Crystal  Space group  System  experimental value  Theory  Remark  Result
tetragonal Ca₂InPd₄Sn₃  P4̄m2  -  -  r2SCAN meta-GGA  -  mean Bader basin volume (Ca) 15.2 Å³; mean Bader basin volume (Pd) 24.3 Å³; mean Bader basin volume (In) 21.8 Å³; mean Bader basin volume (Sn) 24.2 Å³
tetragonal Li₂Nb₄O₁₃Sr₂  I4/mmm  -  -  r2SCAN meta-GGA  -  mean Bader basin volume (Li) 3.2 Å³; mean Bader basin volume (Sr) 15.4 Å³; mean Bader basin volume (Nb) 8.9 Å³; mean Bader basin volume (O) 14.5 Å³
monoclinic Ag₈Al₃  C2/m  -  -  r2SCAN meta-GGA  -  unscreened plasma energy of free electrons 7.81 eV; least unscreened plasma energy over polarisations 7.22 eV; plasmonic quality −ε1/ε2 at 633 nm 1.1; sunlight absorbed by an opaque piece 21 %; daylight through a 10 nm film 32 %; width of hyperbolic range 0.00 eV
monoclinic AsSbSr  P2₁/m  -  -  r2SCAN+rVV10  -  wavelength (dip in reflectance) 520 nm; reflectance (dip in reflectance) 29 %
monoclinic HfI₆Ti  C2/m  -  -  r2SCAN+U+rVV10  -  electron density of states mass 3.1 m_e; effective density of conduction states at 300 K 1.4e+20 per cm³; distance to the next conduction band of its spin 0.28 eV; hole mass 8.7 m_e; hole density of states mass 5.5 m_e; effective density of valence states at 300 K 3.3e+20 per cm³
trigonal BaCaF₆V  P3̄1c  -  -  r2SCAN+U and HSE06  -  static dielectric constant 7.9
orthorhombic CSi₇  Amm2  applied [100]–[001] shear of +3.38%  -  Tersoff (force field)  -  lowest optical phonon at the zone centre (negative if imaginary) 180.5 cm⁻¹
trigonal CuS₂Sc  P3m1  point defect Mg(Cu), growth conditions most conducive to defect formation  -  r2SCAN with HSE06 band edges  -  formation energy with Fermi level in mid gap 0.95 eV
tetragonal AsMn₂PSr  I4mm  -  -  r2SCAN meta-GGA  without LO-TO splitting  highest zone-center phonon 296 cm-1
triclinic O₇SbY₃  P1̄  for T = 300 K  -  r2SCAN meta-GGA  -  cubic forces at classical thermal displacements percent of harmonic 14; four phonon percent of heat carrying phonons scattering 11; tunnelling percent of conductivity 12
orthorhombic BaF₄Zn  Cmc2₁  -  -  revPBE+D3  -  formation energy -3.05 eV/atom
Au5Cu  -  (100) film, about 10 Å thick, with Pd for the outermost Au  -  HSE06 hybrid DFT  -  calculated band gap 0.00 eV
Ba2La2Ge4O13  C2/c  -  -  r2SCAN meta-GGA  -  energy above hull 0.0 meV/atom; cohesive energy 5.74 eV/atom; density 5.44 g/cm³
CuHg2GaSe4  I-42m  at 300 K  -  r2SCAN+rVV10  -  median free path (heat carriers) 6.4 nm; median speed (heat carriers) 1.6 km/s; median lifetime (heat carriers) 4.0 ps
monoclinic RuSn₃Y₃  C2/m  -  -  r2SCAN meta-GGA  -  field gradient Vzz (Ru) 4.99 ×10²¹ V/m²; field gradient's asymmetry (Ru) 0.01; quadrupole coupling size (Ru) 55.5 MHz; highest NQR line (Ru) 16.6 MHz
MgTe/MgSe₁₋ₓTeₓ (x = 0.875) heterostructure on a (110) Hg₀.₅Mg₀.₅Te substrate  -  -  -  HSE06 + SOC  -  electron barrier from the first layer into the second -0.228 eV; hole barrier from the first layer into the second -0.00338 eV; calculated first layer's gap 2.94 eV; calculated second layer's gap 2.71 eV
monoclinic Ce₂HfP₆Sr₃  C2/m  -  -  r2SCAN+rVV10  -  electron mass (at 16° from the normal to the ab plane) 1.7 m_e; electron mass (along b) 2.3 m_e; electron mass (at 16° from a) 2.5 m_e
La₂Si₂O₇/InP heterojunction  -  -  -  r2SCAN with hybrid band edges  a learned potential made the glass; this method failed its lab check  electron barrier 3.296 eV; hole barrier 2.125 eV
hexagonal OPb₃Zr₅  P6₃/mcm  -  -  r2SCAN meta-GGA  -  field gradient Vzz (Pb) -31.7 ×10²¹ V/m²; field gradient's asymmetry (Pb) 0.87; field gradient Vzz (O) 0.02 ×10²¹ V/m²
tetragonal Co₂MgTa  P4/mmm  ε_biax = +1.6% in the (001) plane  -  DFT (PBEsol)  -  density of states within about 0.2 eV of the Fermi level 0.859 states/eV per atom; mean Fermi velocity 2.663 10⁵ m/s; largest spin moment on one atom 0.000 μB; energy relative to the unstrained cell 4.892 meV/atom; mean in-plane stress, positive in tension 3.295 GPa; spin polarisation near the Fermi level 27.66 %
hexagonal Nb₃SbTe₃  P6₃/m  -  -  r2SCAN meta-GGA  -  formation energy -0.50 eV/atom
YRuP  P-62m  -  -  r2SCAN meta-GGA  -  reflectance (450 nm) 44 %; reflectance (550 nm) 44 %; reflectance (633 nm) 46 %; reflectance (650 nm) 46 %
Sr2CdAl7  P-4m2  -  -  DFT-LDA  doubtful: it includes the strain energy of another functional's geometry  formation energy -0.26 eV/atom
orthorhombic K₃N₃Os  Cmcm  -  -  r2SCAN meta-GGA  -  energy above hull 0.0 meV/atom; cohesive energy 3.87 eV/atom; density 3.82 g/cm³; formation energy with spin-orbit coupling -0.288 eV/atom
tetragonal Ag₂Sc₃  I4/mmm  -  -  r2SCAN meta-GGA  -  colour CIELAB (L*) 75; colour CIELAB (a*) -1; colour CIELAB (b*) 7; colour CIELAB (C*) 7
tetragonal AgAl₈  I4/mmm  -  -  r2SCAN meta-GGA  -  absorption of a small sphere in water (400 to 700 nm) 4.2 μm²/μm³; absorption of a small sphere in water (700 to 1350 nm) 1.1 μm²/μm³
monoclinic CuNbO₃  C2/m  ε_biax = -3% in the (100) plane  unstrained CuNbO3 (monoclinic, C2/m): band gap = 2.0 eV  r2SCAN meta-GGA  -  calculated band gap 1.25 eV
monoclinic AlGa₃N₄  Cm  point defect Ni(Ga), Wyckoff site 2a, x = 0, y = 0, z = 0  -  r2SCAN with HSE06 band edges  further charges may be stable  zero phonon line (hole capture at charge -1) 2.25 eV; relaxation energy (hole capture at charge -1) 0.46 eV; mean phonon energy (hole capture at charge -1) 68 meV; lower bound on the Huang Rhys factor (hole capture at charge -1) 6.7; classical barrier to nonradiative capture (hole capture at charge -1) 1.75 eV; emission peak if radiative (hole capture at charge -1) 1.79 eV
tetragonal AlAuCuGaTe₄  I4̄  temperature: 600, bands: hse06, carriers: holes, doping: 19  -  phonons at Γ and the response to a field (r2SCAN)  -  static permittivity, as AMSET was given it 13.5; polar phonon's effective energy 20 meV
(110) tetragonal AgInMg₂Te₄ surface  I4̄2m  -  -  r2SCAN+rVV10  -  surface energy 0.43 J/m2
monoclinic AgCrO₆Te  Cc  -  -  r2SCAN and HSE06  -  highest polar longitudinal frequency 725 cm-1
tetragonal GdO₈V₂Yb  I4̄m2  -  -  r2SCAN meta-GGA  -  energy above hull 3 meV/atom; cohesive energy 6.33 eV/atom; density 5.82 g/cm³; formation energy with spin-orbit coupling -3.168 eV/atom